First-principles data

1. ZnCu2SiSe4 (Pmn2_1), Zn antisite on the Cu site, at the defect's most favorable μ limit: r²SCAN with HSE06 band edges formation energy for E_F in the middle of the band gap 0.81 eV
2. MgSnN2 (Pna21), interstitial H, in the growth that favours it most: r²SCAN with HSE06 band edges formation energy for E_F in the middle of the band gap 0.51 eV
3. AlGa3N4 (Pm), missing N atom, 1a position (0.88, 0, 0.67), optimal growth conditions for forming this defect: r²SCAN with HSE06 band edges (remark: further charges may be stable) formation energy for E_F in the middle of the band gap 1.44 eV
4. marcasite FeTe2, Te-site Sb, at the defect's most favorable μ limit: r²SCAN with HSE06 band edges formation energy for E_F in the middle of the band gap 0.42 eV